First-principles data

[r2SCAN+rVV10] C16H30CrO4P2 (space group P-1): formation energy = -0.30 eV/atom
[optB88-vdW] ordered In0.4Al0.6As0.6P0.4 (space group R3m) (remark: doubtful: it includes the strain energy of another functional's geometry): formation energy = -0.46 eV/atom
[r2SCANh] Rb2ZrF6 (space group P-3m1): formation energy = -3.71 eV/atom
[hybrid DFT (HSE06)] orthorhombic LuCrO3: formation energy = -3.04 eV/atom